Computed values

Task: estimate the HISS result for ZnGaAlSO3 [No. 1].
Answer: cell volume 98.61 Å³ and number of formula units Z 1

Task: estimate the r2SCAN result for Cu2AgSbTe4 [No. 12].
Answer: cell volume 410.3 Å³ and number of formula units Z 2

Task: estimate the PBEsol result for CsCl-type MgLi.
Answer: cell volume (Z = 1) 39.70 Å³

Task: estimate the r2SCAN+rVV10 result for Pd5Te3 [No. 5].
Answer: cell volume (32 atoms) 657.9 Å³

Task: estimate the r2SCAN result for Co2AuSi2 [No. 127].
Answer: cell volume (10 atoms) 120.5 Å³

Q: What does HSE06 give for B1 KI?
A: The cell volume is 365.1 Å³, the number of atoms in the cell is 8 and the volume per atom is 45.64 Å³.

Task: estimate the PET-OMat-S (machine-learned potential) result for TiNb [No. 65].
Answer: cell volume 70.74 Å³ and number of atoms in the cell 4

Q: What does mBEEF give for ScGaAl2N4 [P3m1]?
A: The cell volume is 92.76 Å³ and the number of atoms in the cell is 8.

Q: What does PBE give for YAu6Cd [No. 123]?
A: The cell volume (Z = 1) is 155.8 Å³ and the volume per atom is 19.48 Å³.

Task: estimate the r2SCAN result for Y2Rh3IrP4 [P-4m2].
Answer: cell volume 158.8 Å³ and number of atoms in the cell 10

Task: estimate the PBEsol result for IrNiSi [F-43m].
Answer: cell volume (12 atoms) 160.1 Å³

Q: What does SG4 give for PbSnSTe [No. 119]?
A: The cell volume is 454.9 Å³, the number of formula units Z is 4 and the volume per atom is 28.43 Å³.